Within r2SCAN, orthorhombic Mg4AuHg (space group Pmc21, No. 26) is found to have a conventional cell volume (Z = 2) of 236.9 Å³ and a volume per atom of 19.74 Å³.
rhombohedral BaLi4Sb2 (space group R-3m, No. 166) was studied in PBEsol, where its conventional cell volume (hexagonal axes, Z = 3) equals 506.2 Å³.
Within r2SCAN, YLuN2 (space group P-3m1) is found to have a conventional cell volume of 168.4 Å³ and a number of formula units Z of 3.
Within PBEsol, tetragonal YSc2InC (space group P4/mmm, No. 123) is found to have a conventional cell volume (Z = 1) of 99.39 Å³.
Within r2SCAN, Y2IrO5 (space group P-4m2) is found to have a conventional cell volume (Z = 8) of 822.4 Å³ and a volume per atom of 12.85 Å³.
tetragonal Sr3HfTiO7 (space group I4mm, No. 107) was studied in r2SCAN, where its conventional cell volume (Z = 2) equals 332.2 Å³ and its volume per atom equals 13.84 Å³.
orthorhombic SrCa2Ag (space group Cmcm, No. 63) was studied in r2SCAN, where its conventional cell volume (16 atoms) equals 591.7 Å³.
Within HSE06, rhombohedral ScInS2 (space group R-3m, No. 166) is found to have a conventional cell volume (hexagonal axes, Z = 3) of 273.3 Å³ and a volume per atom of 22.77 Å³.
Within revPBE, 1T-vanadium diselenide is found to have a conventional cell volume (3 atoms) of 91.86 Å³.
Within PBEsol, orthorhombic AuCuAl4 (space group Cmme, No. 67) is found to have a conventional cell volume of 385.6 Å³ and a number of atoms in the cell of 24.
Within MACE-MPA-0+D3(BJ) (machine-learned potential), tetragonal ordered AlP0.5As0.25Sb0.25 (space group P-42m, No. 111) is found to have a conventional cell volume of 180.7 Å³, a number of atoms in the cell of 8 and a volume per atom of 22.59 Å³.
orthorhombic MgGeO2 (space group Cmc21, No. 36) was studied in rev-vdW-DF2, where its conventional cell volume (16 atoms) equals 192.7 Å³.
Within PET-OMAD-S (machine-learned potential), SrCaN4 (space group C2) is found to have a conventional cell volume of 164.0 Å³ and a number of atoms in the cell of 12.
NbV4Mn5 (space group P4/mmm) was studied in PBEsol, where its conventional cell volume equals 119.2 Å³, its number of formula units Z equals 1 and its volume per atom equals 11.92 Å³.
tetragonal KCeTiO4 (space group P4/nmm, No. 129) was studied in PBEsol, where its conventional cell volume equals 191.7 Å³, its number of formula units Z equals 2 and its volume per atom equals 13.69 Å³.
AgSbTe2 (space group Amm2) was studied in r2SCAN, where its conventional cell volume (8 atoms) equals 223.7 Å³.
tetragonal Sr3Cu2Sc2O5S2 (space group I4/mmm, No. 139) was studied in HSE06, where its conventional cell volume equals 430.9 Å³, its number of atoms in the cell equals 28 and its volume per atom equals 15.39 Å³.
Within r2SCAN, cubic Hf4O (space group Pm-3m, No. 221) is found to have a conventional cell volume of 90.75 Å³ and a number of atoms in the cell of 5.
antiperovskite La3InO (space group Pm-3m, No. 221) was studied in SevenNet-l3i5 (machine-learned potential), where its conventional cell volume (5 atoms) equals 133.8 Å³.
Within PBE, trigonal SrMg2P2 (space group P-3m1, No. 164) is found to have a conventional cell volume of 117.1 Å³ and a number of atoms in the cell of 5.
trigonal CdHg5Te6 (space group P31m, No. 157) was studied in PBEsol, where its conventional cell volume (Z = 1) equals 414.9 Å³.
Within PBEsol, trigonal CrTiVN3 (space group P3m1, No. 156) (remark: doubtful: this method may have relaxed the cell to another structure than the given one) is found to have a conventional cell volume of 103.4 Å³ and a number of atoms in the cell of 12.
Within PBEsol, SrNiPdGe (space group P-6m2) is found to have a conventional cell volume (8 atoms) of 160.6 Å³.
Mo2NiSi2 (space group P4/mbm) was studied in PET-OMat-S (machine-learned potential), where its conventional cell volume equals 134.5 Å³ and its number of atoms in the cell equals 10.